When Sr3Au4 (space group R-3) is calculated with DFT (r2SCAN), the density of states at the Fermi level with spin-orbit coupling is 0.43 per eV per atom.

When ordered InSe0.5S0.5 (space group Cm) (+1% uniaxial strain along [010]) is calculated with HSE06+D3(BJ), the calculated Eg (direct) is 2.094 eV.